{"formula": "Ga2ZnRh5Y2", "sg": "P4/mbm, no. 127", "xc": "r2SCAN", "mean net atomic charge of Y from Bader analysis [e]": 1.72, "mean net atomic charge of Rh from Bader analysis [e]": -0.84, "mean net atomic charge of Zn from Bader analysis [e]": 0.29, "mean net atomic charge of Ga from Bader analysis [e]": 0.22}
{"formula": "CuNi2Pd4Co", "sg": "P4mm, no. 99", "case": "(001) biaxial strain, ε = -1%", "xc": "HSE06", "remark": "doubtful: it relaxed to a cell whose proportions differ from the given one's by over 8%", "volume [A^3/atom]": 13.7}
{"formula": "columbite-type V2CdO6", "xc": "r²SCAN + SOC", "valence-band spin-splitting energy [meV]": 0.00, "valence-band spin-splitting constant [eV Å]": 0.00, "SOC-induced conduction-band spin splitting [meV]": 0.00, "conduction-band spin-splitting coefficient α [eV Å]": 0.00}
{"formula": "BiPdSr", "sg": "Pnma, no. 62", "xc": "r²SCAN+rVV10", "Drude plasma frequency [eV]": 3.23, "root-mean-square Fermi velocity [×10⁵ m/s]": 4.37, "bulk resistivity × electron mean free path [×10⁻¹⁶ Ω m²]": 21.6, "plasma frequency along the direction where it is lowest [eV]": 2.56, "ωp,max [eV]": 4.00, "electrical resistivity times electron mean free path (ρ·λ) for transport along the best axis [×10⁻¹⁶ Ω m²]": 13.8}
{"formula": "Zn7MgO8", "sg": "Cm, no. 8", "case": "mobile holes (h⁺)", "xc": "r²SCAN + SOC", "peak τ-scaled power factor σS²/τ at room temperature [×10¹⁰ W/(m K² s)]": 14, "peak τ-scaled power factor σS²/τ at 600 K [×10¹⁰ W/(m K² s)]": 38, "peak τ-scaled power factor σS²/τ at 900 K [×10¹⁰ W/(m K² s)]": 54}
{"formula": "Ca6N3H2I", "sg": "P-3m1", "xc": "r2SCAN", "E_above_hull [meV atom⁻¹]": 20, "atomisation energy per atom [eV atom⁻¹]": 3.81, "density [g/cc]": 3.13, "E_form (SOC) [eV atom⁻¹]": -1.070}
{"formula": "Zn6AuPt2", "sg": "C2/m, no. 12", "case": "(010) facet, film 3.8 angstroms in thickness", "xc": "PBEsol", "D(E) averaged from about 0.2 eV below to about 0.2 eV above EF [states/eV per atom]": 0.321}
{"formula": "TiNbV4", "sg": "F-43m", "xc": "PBEsol", "volume [A^3/atom]": 14.5}
{"formula": "Ca4RhN", "sg": "C2/c", "xc": "r2SCAN", "principal EFG component Vzz at the Rh site [×10²¹ V/m²]": 4.87, "quadrupole asymmetry parameter for rhodium": 0.10, "principal EFG component Vzz at the N site [×10²¹ V/m²]": -0.82, "quadrupole asymmetry parameter for nitrogen": 0.93, "magnitude of the N quadrupole coupling constant [MHz]": 0.404, "highest zero-field quadrupole resonance frequency of the N nuclei [MHz]": 0.397}
{"formula": "KAm(NH2)4", "sg": "C2/c", "xc": "r2SCAN", "average volume of potassium atoms by Bader partitioning [Å3]": 21.1, "average volume of americium atoms by Bader partitioning [Å3]": 19.6, "average volume of nitrogen atoms by Bader partitioning [Å3]": 19.4, "average volume of hydrogen atoms by Bader partitioning [Å3]": 5.5}
{"formula": "LiCuHgSiS4", "sg": "I-4", "xc": "LDA", "elastic stiffness c13 [GPa]": 60.17, "elastic stiffness c33 [GPa]": 82.70, "elastic stiffness c44 [GPa]": 30.01, "polycrystalline Poisson's ratio ν (Hill average)": 0.354, "speed of sound (longitudinal, polycrystalline) [km/s]": 4.656, "S-wave velocity of the polycrystalline material [km/s]": 2.210}
{"formula": "CuMo5Nb6", "sg": "Immm, no. 71", "case": "(001) facet, film 20.2 angstroms in thickness", "xc": "PBEsol", "surface energy γ [J/m2]": 2.92}
{"formula": "Ga6AgCuSc4", "sg": "Fmm2, no. 42", "xc": "PBEsol", "volume [A^3/atom]": 17.1}
{"formula": "Pt14RhV", "sg": "P4/mmm, no. 123", "xc": "r2SCAN", "local magnetic moment on V [Bohr magnetons]": -1.43, "local magnetic moment on Rh [Bohr magnetons]": 0.67}
{"formula": "CuTlSb2Te4", "sg": "R3m, no. 160", "xc": "r²SCANh", "theoretical Eg^dir [eV]": 0.85, "density [g/cc]": 6.75, "decomposition energy (negative if stable) [meV atom⁻¹]": 25}
{"formula": "Sn2Pb2CGe3", "sg": "Pmm2", "xc": "PBEsol", "lowest optical-branch frequency at the BZ center (negative for an imaginary mode) [cm^-1]": 28.58}